Calculated properties

Compound; Space group; Functional; ε∞; Refractive index; Double refraction; Below-gap reflectance; Optical polarizability [Å³ per formula unit]
W2CrAlO8; P2/c; HSE; 6.02; 2.45; 0.209; 0.177; 18.4